YPtZn2Al [Imm2]; r²SCAN (remark: metallic, and in good metals electrons carry most of the heat); B/G: 3.24; speed of longitudinal sound waves: 4.22 km/s; shear wave velocity: 1.97 km/s; Debye velocity: 2.22 km/s; Debye temperature: 252 K; minimum lattice thermal conductivity κ_min: 0.66 W/(m·K)
trigonal Ca2PdAu6 [P-3m1, trigonal]; r²SCAN; shear modulus G: 17.9 GPa; elastic modulus: 50.8 GPa; transverse contraction ratio: 0.42; density: 12.4 g/cm^3; hydrostatic bulk modulus: 102 GPa; universal elastic anisotropy (AU): 2.8
rhombohedral CaIn2ZrO6 [R3, rhombohedral]; r²SCAN (remark: signs depend on the cell's orientation); piezo coefficient d11: -2.7 pC/N; piezo coefficient d14: 4.3 pC/N; piezo coefficient d15: -1.2 pC/N; piezo coefficient d22: -0.3 pC/N; piezo coefficient d31: 0.2 pC/N; piezo coefficient d33: 1.0 pC/N
hexagonal ReIr [P-6m2, hexagonal]; r²SCAN; unscreened plasma frequency: 7.67 eV; Fermi velocity vF (rms): 7.13 ×10⁵ m/s; bulk resistivity × electron mean free path: 6.07 ×10⁻¹⁶ Ω m²; lowest plasma frequency ωp: 7.42 eV; maximum plasma frequency: 8.14 eV; ρ0λ along the best axis: 5.17 ×10⁻¹⁶ Ω m²